Computed values

[r²SCAN] Pr-Ni-In compound PrNiIn4 (Cmcm): Pr 5d orbital occupancy per atom = 2.3, occupied Pr 5d band centre relative to EF = -2.27 eV, Ni 3d orbital occupancy per atom = 8.9, occupied Ni 3d band centre relative to EF = -1.87 eV, In 5s orbital occupancy per atom = 1.1, occupied In 5s band centre relative to EF = -5.76 eV
[r²SCAN] Y-Ni-Au compound YNi4Au8 (I4/mmm): Y 4d orbital occupancy per atom = 2.0, occupied Y 4d band centre relative to EF = -3.60 eV, Ni 3d orbital occupancy per atom = 8.9, occupied Ni 3d band centre relative to EF = -1.25 eV, Au 5d orbital occupancy per atom = 9.7, occupied Au 5d band centre relative to EF = -4.67 eV